{"formula": "ordered Mg0.5Cd0.25Zn0.25Se", "sg": "I-42m, no. 121", "case": "point defect F_Se", "xc": "r2SCAN+rVV10 with HSE06 band edges", "ZPL (h⁺ capture at q = -1) [eV]": 1.84, "Franck–Condon shift for hole capture at charge -1 [eV]": 0.83, "average vibrational quantum for hole capture by a center of charge -1 [meV]": 19, "ΔEb (classical, nonradiative hole capture, q = -1) [eV]": 0.31, "emission peak energy for radiative hole capture in charge state -1 [eV]": 1.01, "spectral width of the emission at T = 300 K (h⁺ capture, initial q = -1) [eV]": 0.50}
{"formula": "Al4CO4", "sg": "Cmc21", "case": "N on O's site, site 4a at 0 0.2 0.84", "xc": "r2SCAN with HSE06 band edges", "ZPL (e⁻ capture at q = 0) [eV]": 2.88, "lattice relaxation energy for electron capture by the 0 charge state [eV]": 0.92, "mean energy of the phonons coupled to electron capture by a center of charge 0 [meV]": 79, "Huang–Rhys factor (lower bound) for electron capture in the 0 charge state": 11.6, "luminescence band maximum for radiative capture of an electron by the defect with charge 0 [eV]": 1.96}
{"formula": "AlCuGeS4", "sg": "I-4, no. 82", "case": "point defect Cr_Cu", "xc": "r2SCAN with HSE06 band edges", "remark": "further charges may be stable", "ZPL (e⁻ capture at q = +1) [eV]": 1.58, "lattice relaxation energy for electron capture by the +1 charge state [eV]": 0.25, "mean energy of the phonons coupled to electron capture by a center of charge +1 [meV]": 33, "Huang–Rhys factor (lower bound) for electron capture in the +1 charge state": 7.5, "classical activation energy for non-radiative electron capture by a centre of charge +1 [eV]": 1.76, "luminescence band maximum for radiative capture of an electron by the defect with charge +1 [eV]": 1.33}
{"formula": "BaF10Te2", "sg": "C2/c, no. 15", "case": "point defect V_F, site (0.17, 0.1, 0.46), multiplicity 8, Wyckoff letter f", "xc": "r2SCAN+rVV10 with HSE06 band edges", "remark": "further charges may be stable", "ZPL (h⁺ capture at q = -1) [eV]": 3.88, "Franck–Condon shift for hole capture at charge -1 [eV]": 1.34, "average vibrational quantum for hole capture by a center of charge -1 [meV]": 43, "lower-bound Huang-Rhys factor for capture of a hole by the defect with charge -1": 31.0, "ΔEb (classical, nonradiative hole capture, q = -1) [eV]": 1.21, "emission peak energy for radiative hole capture in charge state -1 [eV]": 2.54}
{"formula": "CaFe2O4-type O4SrY2", "case": "point defect N_O, 4c position, (x, y, z) = (0.29, 0.25, 0.82)", "xc": "hybrid DFT (HSE06)", "remark": "further charges may be stable", "ZPL (e⁻ capture at q = 0) [eV]": 3.22, "lattice relaxation energy for electron capture by the 0 charge state [eV]": 1.00, "mean energy of the phonons coupled to electron capture by a center of charge 0 [meV]": 52, "Huang–Rhys factor (lower bound) for electron capture in the 0 charge state": 19.4, "classical activation energy for non-radiative electron capture by a centre of charge 0 [eV]": 1.22, "luminescence band maximum for radiative capture of an electron by the defect with charge 0 [eV]": 2.22}
{"formula": "CdK2O2", "sg": "Pbcn, no. 60", "case": "point defect K_Cd", "xc": "r2SCAN with HSE06 band edges", "remark": "further charges may be stable", "ZPL (e⁻ capture at q = 0) [eV]": 1.44, "lattice relaxation energy for electron capture by the 0 charge state [eV]": 0.71, "mean energy of the phonons coupled to electron capture by a center of charge 0 [meV]": 34, "Huang–Rhys factor (lower bound) for electron capture in the 0 charge state": 21.2, "classical activation energy for non-radiative electron capture by a centre of charge 0 [eV]": 0.18, "luminescence band maximum for radiative capture of an electron by the defect with charge 0 [eV]": 0.72}
{"formula": "HfO9Si3Sr", "sg": "P-6c2, no. 188", "case": "point defect Gd_Sr", "xc": "r2SCAN with HSE06 band edges", "ZPL (h⁺ capture at q = 0) [eV]": 5.42, "Franck–Condon shift for hole capture at charge 0 [eV]": 0.86, "average vibrational quantum for hole capture by a center of charge 0 [meV]": 74, "lower-bound Huang-Rhys factor for capture of a hole by the defect with charge 0": 11.7, "emission peak energy for radiative hole capture in charge state 0 [eV]": 4.56}
{"formula": "BO2SeY", "sg": "Cmc2_1, no. 36", "case": "point defect Mg_Y", "xc": "r2SCAN with HSE06 band edges", "remark": "further charges may be stable", "ZPL (e⁻ capture at q = 0) [eV]": 2.37, "lattice relaxation energy for electron capture by the 0 charge state [eV]": 0.68, "mean energy of the phonons coupled to electron capture by a center of charge 0 [meV]": 32, "Huang–Rhys factor (lower bound) for electron capture in the 0 charge state": 20.9, "classical activation energy for non-radiative electron capture by a centre of charge 0 [eV]": 1.06, "luminescence band maximum for radiative capture of an electron by the defect with charge 0 [eV]": 1.69}
{"formula": "wurtzite CdSe", "case": "point defect Ta_Cd", "xc": "r2SCAN+rVV10 with HSE06 band edges", "remark": "further charges may be stable", "ZPL (e⁻ capture at q = +3) [eV]": 0.94, "lattice relaxation energy for electron capture by the +3 charge state [eV]": 0.24, "mean energy of the phonons coupled to electron capture by a center of charge +3 [meV]": 22, "Huang–Rhys factor (lower bound) for electron capture in the +3 charge state": 11.0, "classical activation energy for non-radiative electron capture by a centre of charge +3 [eV]": 0.50, "luminescence band maximum for radiative capture of an electron by the defect with charge +3 [eV]": 0.70}
{"formula": "clinopyroxene GeMgO3", "case": "point defect Al_Ge", "xc": "r2SCAN with HSE06 band edges", "ZPL (e⁻ capture at q = 0) [eV]": 3.21, "lattice relaxation energy for electron capture by the 0 charge state [eV]": 1.19, "mean energy of the phonons coupled to electron capture by a center of charge 0 [meV]": 67, "Huang–Rhys factor (lower bound) for electron capture in the 0 charge state": 17.8, "luminescence band maximum for radiative capture of an electron by the defect with charge 0 [eV]": 2.02}
{"formula": "Ga2S3", "sg": "Imm2", "case": "Cr on Ga's site", "xc": "r2SCAN with HSE06 band edges", "ZPL (h⁺ capture at q = -1) [eV]": 1.36, "Franck–Condon shift for hole capture at charge -1 [eV]": 0.36, "average vibrational quantum for hole capture by a center of charge -1 [meV]": 34, "lower-bound Huang-Rhys factor for capture of a hole by the defect with charge -1": 10.6, "ΔEb (classical, nonradiative hole capture, q = -1) [eV]": 0.68, "emission peak energy for radiative hole capture in charge state -1 [eV]": 1.00}
{"formula": "ordered In0.5Al0.5Sb", "sg": "R3m, no. 160", "case": "point defect Sb_i", "xc": "r2SCAN+rVV10 with HSE06 band edges", "ZPL (e⁻ capture at q = 0) [eV]": 0.60, "lattice relaxation energy for electron capture by the 0 charge state [eV]": 0.12, "mean energy of the phonons coupled to electron capture by a center of charge 0 [meV]": 23, "Huang–Rhys factor (lower bound) for electron capture in the 0 charge state": 5.1, "classical activation energy for non-radiative electron capture by a centre of charge 0 [eV]": 0.48, "luminescence band maximum for radiative capture of an electron by the defect with charge 0 [eV]": 0.48}